{"formula": "SrSnS3", "sg": "Pnma", "xc": "r2SCAN", "vibrational Helmholtz free energy at 50 K [meV atom⁻¹]": 34, "vibrational Helmholtz free energy at 100 K [meV atom⁻¹]": 30, "vibrational Helmholtz free energy at 200 K [meV atom⁻¹]": 12, "vibrational Helmholtz free energy at 298 K [meV atom⁻¹]": -16, "vibrational Helmholtz free energy at 600 K [meV atom⁻¹]": -145, "vibrational Helmholtz free energy at 1000 K [meV atom⁻¹]": -375}
{"formula": "YIrAl", "sg": "#62", "xc": "r2SCAN", "vibrational Helmholtz free energy at 50 K [meV atom⁻¹]": 30, "vibrational Helmholtz free energy at 100 K [meV atom⁻¹]": 26, "vibrational Helmholtz free energy at 200 K [meV atom⁻¹]": 6, "vibrational Helmholtz free energy at 298 K [meV atom⁻¹]": -24, "vibrational Helmholtz free energy at 600 K [meV atom⁻¹]": -161, "vibrational Helmholtz free energy at 1000 K [meV atom⁻¹]": -402}
{"formula": "potassium hexafluoronickelate(IV)", "sg": "#225", "xc": "r2SCAN+U", "vibrational Helmholtz free energy at 50 K [meV atom⁻¹]": 52, "vibrational Helmholtz free energy at 100 K [meV atom⁻¹]": 49, "vibrational Helmholtz free energy at 200 K [meV atom⁻¹]": 34, "vibrational Helmholtz free energy at 298 K [meV atom⁻¹]": 11, "vibrational Helmholtz free energy at 600 K [meV atom⁻¹]": -99, "vibrational Helmholtz free energy at 1000 K [meV atom⁻¹]": -301}
{"formula": "Ag2MgSnSe4", "sg": "I-4", "xc": "r2SCAN+rVV10", "vibrational Helmholtz free energy at 50 K [meV atom⁻¹]": 24, "vibrational Helmholtz free energy at 100 K [meV atom⁻¹]": 16, "vibrational Helmholtz free energy at 200 K [meV atom⁻¹]": -11, "vibrational Helmholtz free energy at 298 K [meV atom⁻¹]": -50, "vibrational Helmholtz free energy at 600 K [meV atom⁻¹]": -212, "vibrational Helmholtz free energy at 1000 K [meV atom⁻¹]": -486}
{"formula": "TlSrPS4", "sg": "Pnma", "xc": "r2SCAN+rVV10", "vibrational Helmholtz free energy at 50 K [meV atom⁻¹]": 38, "vibrational Helmholtz free energy at 100 K [meV atom⁻¹]": 32, "vibrational Helmholtz free energy at 200 K [meV atom⁻¹]": 10, "vibrational Helmholtz free energy at 298 K [meV atom⁻¹]": -22, "vibrational Helmholtz free energy at 600 K [meV atom⁻¹]": -160, "vibrational Helmholtz free energy at 1000 K [meV atom⁻¹]": -402}
{"formula": "ZnAlAsSe", "sg": "#160", "xc": "r2SCAN", "vibrational Helmholtz free energy at 50 K [meV atom⁻¹]": 36, "vibrational Helmholtz free energy at 100 K [meV atom⁻¹]": 33, "vibrational Helmholtz free energy at 200 K [meV atom⁻¹]": 15, "vibrational Helmholtz free energy at 298 K [meV atom⁻¹]": -13, "vibrational Helmholtz free energy at 600 K [meV atom⁻¹]": -140, "vibrational Helmholtz free energy at 1000 K [meV atom⁻¹]": -367}
{"formula": "Mg2NbMoO6", "sg": "#146", "xc": "r2SCAN+U", "vibrational Helmholtz free energy at 50 K [meV atom⁻¹]": 69, "vibrational Helmholtz free energy at 100 K [meV atom⁻¹]": 69, "vibrational Helmholtz free energy at 200 K [meV atom⁻¹]": 62, "vibrational Helmholtz free energy at 298 K [meV atom⁻¹]": 48, "vibrational Helmholtz free energy at 600 K [meV atom⁻¹]": -29, "vibrational Helmholtz free energy at 1000 K [meV atom⁻¹]": -187}
{"formula": "BaIr2B2", "sg": "I4/mmm", "xc": "r2SCAN", "vibrational Helmholtz free energy at 50 K [meV atom⁻¹]": 52, "vibrational Helmholtz free energy at 100 K [meV atom⁻¹]": 49, "vibrational Helmholtz free energy at 200 K [meV atom⁻¹]": 33, "vibrational Helmholtz free energy at 298 K [meV atom⁻¹]": 8, "vibrational Helmholtz free energy at 600 K [meV atom⁻¹]": -105, "vibrational Helmholtz free energy at 1000 K [meV atom⁻¹]": -313}
{"formula": "KSb(PO4)2", "sg": "#148", "xc": "r2SCAN", "vibrational Helmholtz free energy at 50 K [meV atom⁻¹]": 89, "vibrational Helmholtz free energy at 100 K [meV atom⁻¹]": 87, "vibrational Helmholtz free energy at 200 K [meV atom⁻¹]": 78, "vibrational Helmholtz free energy at 298 K [meV atom⁻¹]": 62, "vibrational Helmholtz free energy at 600 K [meV atom⁻¹]": -17, "vibrational Helmholtz free energy at 1000 K [meV atom⁻¹]": -173}
{"formula": "NiMn2O6", "sg": "#162", "xc": "r2SCAN+U", "vibrational Helmholtz free energy at 50 K [meV atom⁻¹]": 72, "vibrational Helmholtz free energy at 100 K [meV atom⁻¹]": 71, "vibrational Helmholtz free energy at 200 K [meV atom⁻¹]": 65, "vibrational Helmholtz free energy at 298 K [meV atom⁻¹]": 52, "vibrational Helmholtz free energy at 600 K [meV atom⁻¹]": -23, "vibrational Helmholtz free energy at 1000 K [meV atom⁻¹]": -177}
{"formula": "MgAl2Se2S2", "sg": "#166", "xc": "r2SCAN+rVV10", "vibrational Helmholtz free energy at 50 K [meV atom⁻¹]": 44, "vibrational Helmholtz free energy at 100 K [meV atom⁻¹]": 41, "vibrational Helmholtz free energy at 200 K [meV atom⁻¹]": 27, "vibrational Helmholtz free energy at 298 K [meV atom⁻¹]": 4, "vibrational Helmholtz free energy at 600 K [meV atom⁻¹]": -109, "vibrational Helmholtz free energy at 1000 K [meV atom⁻¹]": -316}
{"formula": "Y4GeO8", "sg": "Pnma", "xc": "r2SCAN", "vibrational Helmholtz free energy at 50 K [meV atom⁻¹]": 64, "vibrational Helmholtz free energy at 100 K [meV atom⁻¹]": 63, "vibrational Helmholtz free energy at 200 K [meV atom⁻¹]": 54, "vibrational Helmholtz free energy at 298 K [meV atom⁻¹]": 38, "vibrational Helmholtz free energy at 600 K [meV atom⁻¹]": -49, "vibrational Helmholtz free energy at 1000 K [meV atom⁻¹]": -221}
{"formula": "Cu3Au-type CrPt3", "xc": "r2SCAN", "vibrational Helmholtz free energy at 50 K [meV atom⁻¹]": 25, "vibrational Helmholtz free energy at 100 K [meV atom⁻¹]": 21, "vibrational Helmholtz free energy at 200 K [meV atom⁻¹]": -1, "vibrational Helmholtz free energy at 298 K [meV atom⁻¹]": -35, "vibrational Helmholtz free energy at 600 K [meV atom⁻¹]": -181, "vibrational Helmholtz free energy at 1000 K [meV atom⁻¹]": -434}
{"formula": "Heusler Cu2MnIn", "xc": "r2SCAN", "vibrational Helmholtz free energy at 50 K [meV atom⁻¹]": 25, "vibrational Helmholtz free energy at 100 K [meV atom⁻¹]": 20, "vibrational Helmholtz free energy at 200 K [meV atom⁻¹]": -3, "vibrational Helmholtz free energy at 298 K [meV atom⁻¹]": -37, "vibrational Helmholtz free energy at 600 K [meV atom⁻¹]": -186, "vibrational Helmholtz free energy at 1000 K [meV atom⁻¹]": -443}
{"formula": "Ti8ON7", "sg": "#225", "xc": "r2SCAN", "vibrational Helmholtz free energy at 50 K [meV atom⁻¹]": 73, "vibrational Helmholtz free energy at 100 K [meV atom⁻¹]": 72, "vibrational Helmholtz free energy at 200 K [meV atom⁻¹]": 67, "vibrational Helmholtz free energy at 298 K [meV atom⁻¹]": 55, "vibrational Helmholtz free energy at 600 K [meV atom⁻¹]": -18, "vibrational Helmholtz free energy at 1000 K [meV atom⁻¹]": -169}
{"formula": "vanadyl selenite", "sg": "#14", "xc": "r2SCAN+U", "vibrational Helmholtz free energy at 50 K [meV atom⁻¹]": 73, "vibrational Helmholtz free energy at 100 K [meV atom⁻¹]": 72, "vibrational Helmholtz free energy at 200 K [meV atom⁻¹]": 63, "vibrational Helmholtz free energy at 298 K [meV atom⁻¹]": 47, "vibrational Helmholtz free energy at 600 K [meV atom⁻¹]": -37, "vibrational Helmholtz free energy at 1000 K [meV atom⁻¹]": -202}
{"formula": "Rb2CaEuSb2", "sg": "#115", "xc": "r2SCAN+rVV10", "vibrational Helmholtz free energy at 50 K [meV atom⁻¹]": 14, "vibrational Helmholtz free energy at 100 K [meV atom⁻¹]": 5, "vibrational Helmholtz free energy at 200 K [meV atom⁻¹]": -30, "vibrational Helmholtz free energy at 298 K [meV atom⁻¹]": -76, "vibrational Helmholtz free energy at 600 K [meV atom⁻¹]": -263, "vibrational Helmholtz free energy at 1000 K [meV atom⁻¹]": -570}
{"formula": "PtAu2F8", "sg": "P-1", "xc": "r2SCAN+rVV10", "vibrational Helmholtz free energy at 50 K [meV atom⁻¹]": 51, "vibrational Helmholtz free energy at 100 K [meV atom⁻¹]": 48, "vibrational Helmholtz free energy at 200 K [meV atom⁻¹]": 32, "vibrational Helmholtz free energy at 298 K [meV atom⁻¹]": 9, "vibrational Helmholtz free energy at 600 K [meV atom⁻¹]": -103, "vibrational Helmholtz free energy at 1000 K [meV atom⁻¹]": -308}
{"formula": "BaAg2S2", "sg": "#139", "xc": "r2SCAN", "vibrational Helmholtz free energy at 50 K [meV atom⁻¹]": 20, "vibrational Helmholtz free energy at 100 K [meV atom⁻¹]": 13, "vibrational Helmholtz free energy at 200 K [meV atom⁻¹]": -17, "vibrational Helmholtz free energy at 298 K [meV atom⁻¹]": -57, "vibrational Helmholtz free energy at 600 K [meV atom⁻¹]": -226, "vibrational Helmholtz free energy at 1000 K [meV atom⁻¹]": -509}
{"formula": "SrSnSe3", "sg": "#62", "xc": "r2SCAN+rVV10", "vibrational Helmholtz free energy at 50 K [meV atom⁻¹]": 22, "vibrational Helmholtz free energy at 100 K [meV atom⁻¹]": 17, "vibrational Helmholtz free energy at 200 K [meV atom⁻¹]": -8, "vibrational Helmholtz free energy at 298 K [meV atom⁻¹]": -44, "vibrational Helmholtz free energy at 600 K [meV atom⁻¹]": -199, "vibrational Helmholtz free energy at 1000 K [meV atom⁻¹]": -464}
{"formula": "barium manganate(V)", "sg": "#166", "xc": "r2SCAN+U", "vibrational Helmholtz free energy at 50 K [meV atom⁻¹]": 58, "vibrational Helmholtz free energy at 100 K [meV atom⁻¹]": 55, "vibrational Helmholtz free energy at 200 K [meV atom⁻¹]": 41, "vibrational Helmholtz free energy at 298 K [meV atom⁻¹]": 18, "vibrational Helmholtz free energy at 600 K [meV atom⁻¹]": -90, "vibrational Helmholtz free energy at 1000 K [meV atom⁻¹]": -289}
{"formula": "LaGaOS2", "sg": "#57", "xc": "r2SCAN", "vibrational Helmholtz free energy at 50 K [meV atom⁻¹]": 46, "vibrational Helmholtz free energy at 100 K [meV atom⁻¹]": 43, "vibrational Helmholtz free energy at 200 K [meV atom⁻¹]": 28, "vibrational Helmholtz free energy at 298 K [meV atom⁻¹]": 4, "vibrational Helmholtz free energy at 600 K [meV atom⁻¹]": -109, "vibrational Helmholtz free energy at 1000 K [meV atom⁻¹]": -317}
{"formula": "potassium iodate", "sg": "#161", "xc": "r2SCAN", "vibrational Helmholtz free energy at 50 K [meV atom⁻¹]": 52, "vibrational Helmholtz free energy at 100 K [meV atom⁻¹]": 47, "vibrational Helmholtz free energy at 200 K [meV atom⁻¹]": 29, "vibrational Helmholtz free energy at 298 K [meV atom⁻¹]": 2, "vibrational Helmholtz free energy at 600 K [meV atom⁻¹]": -120, "vibrational Helmholtz free energy at 1000 K [meV atom⁻¹]": -337}
{"formula": "MnRh2Se4", "sg": "#227", "xc": "r2SCAN", "vibrational Helmholtz free energy at 50 K [meV atom⁻¹]": 33, "vibrational Helmholtz free energy at 100 K [meV atom⁻¹]": 30, "vibrational Helmholtz free energy at 200 K [meV atom⁻¹]": 12, "vibrational Helmholtz free energy at 298 K [meV atom⁻¹]": -15, "vibrational Helmholtz free energy at 600 K [meV atom⁻¹]": -143, "vibrational Helmholtz free energy at 1000 K [meV atom⁻¹]": -372}
{"formula": "BaY2S4", "sg": "#63", "xc": "r2SCAN+rVV10", "vibrational Helmholtz free energy at 50 K [meV atom⁻¹]": 33, "vibrational Helmholtz free energy at 100 K [meV atom⁻¹]": 30, "vibrational Helmholtz free energy at 200 K [meV atom⁻¹]": 12, "vibrational Helmholtz free energy at 298 K [meV atom⁻¹]": -17, "vibrational Helmholtz free energy at 600 K [meV atom⁻¹]": -146, "vibrational Helmholtz free energy at 1000 K [meV atom⁻¹]": -377}
{"formula": "BaP2O6", "sg": "P21/c", "xc": "r2SCAN", "vibrational Helmholtz free energy at 50 K [meV atom⁻¹]": 92, "vibrational Helmholtz free energy at 100 K [meV atom⁻¹]": 90, "vibrational Helmholtz free energy at 200 K [meV atom⁻¹]": 80, "vibrational Helmholtz free energy at 298 K [meV atom⁻¹]": 64, "vibrational Helmholtz free energy at 600 K [meV atom⁻¹]": -17, "vibrational Helmholtz free energy at 1000 K [meV atom⁻¹]": -175}
{"formula": "K2NaAlAs2", "sg": "#72", "xc": "r2SCAN+rVV10", "vibrational Helmholtz free energy at 50 K [meV atom⁻¹]": 28, "vibrational Helmholtz free energy at 100 K [meV atom⁻¹]": 24, "vibrational Helmholtz free energy at 200 K [meV atom⁻¹]": 3, "vibrational Helmholtz free energy at 298 K [meV atom⁻¹]": -29, "vibrational Helmholtz free energy at 600 K [meV atom⁻¹]": -170, "vibrational Helmholtz free energy at 1000 K [meV atom⁻¹]": -417}
{"formula": "Ti4CoBi2", "sg": "#140", "xc": "r2SCAN", "vibrational Helmholtz free energy at 50 K [meV atom⁻¹]": 29, "vibrational Helmholtz free energy at 100 K [meV atom⁻¹]": 25, "vibrational Helmholtz free energy at 200 K [meV atom⁻¹]": 4, "vibrational Helmholtz free energy at 298 K [meV atom⁻¹]": -27, "vibrational Helmholtz free energy at 600 K [meV atom⁻¹]": -167, "vibrational Helmholtz free energy at 1000 K [meV atom⁻¹]": -411}
{"formula": "V2O3F", "sg": "Cmcm", "xc": "r2SCAN+U", "vibrational Helmholtz free energy at 50 K [meV atom⁻¹]": 72, "vibrational Helmholtz free energy at 100 K [meV atom⁻¹]": 71, "vibrational Helmholtz free energy at 200 K [meV atom⁻¹]": 65, "vibrational Helmholtz free energy at 298 K [meV atom⁻¹]": 51, "vibrational Helmholtz free energy at 600 K [meV atom⁻¹]": -25, "vibrational Helmholtz free energy at 1000 K [meV atom⁻¹]": -181}
{"formula": "Ni(VO)2(PO4)2", "sg": "#14", "xc": "r2SCAN+U", "vibrational Helmholtz free energy at 50 K [meV atom⁻¹]": 90, "vibrational Helmholtz free energy at 100 K [meV atom⁻¹]": 90, "vibrational Helmholtz free energy at 200 K [meV atom⁻¹]": 83, "vibrational Helmholtz free energy at 298 K [meV atom⁻¹]": 71, "vibrational Helmholtz free energy at 600 K [meV atom⁻¹]": 1, "vibrational Helmholtz free energy at 1000 K [meV atom⁻¹]": -143}
{"formula": "LaAl4", "sg": "#139", "xc": "r2SCAN", "vibrational Helmholtz free energy at 50 K [meV atom⁻¹]": 38, "vibrational Helmholtz free energy at 100 K [meV atom⁻¹]": 35, "vibrational Helmholtz free energy at 200 K [meV atom⁻¹]": 19, "vibrational Helmholtz free energy at 298 K [meV atom⁻¹]": -7, "vibrational Helmholtz free energy at 600 K [meV atom⁻¹]": -129, "vibrational Helmholtz free energy at 1000 K [meV atom⁻¹]": -350}
{"formula": "alpha-ruthenium tetraphosphide", "xc": "r2SCAN", "vibrational Helmholtz free energy at 50 K [meV atom⁻¹]": 61, "vibrational Helmholtz free energy at 100 K [meV atom⁻¹]": 60, "vibrational Helmholtz free energy at 200 K [meV atom⁻¹]": 52, "vibrational Helmholtz free energy at 298 K [meV atom⁻¹]": 37, "vibrational Helmholtz free energy at 600 K [meV atom⁻¹]": -47, "vibrational Helmholtz free energy at 1000 K [meV atom⁻¹]": -215}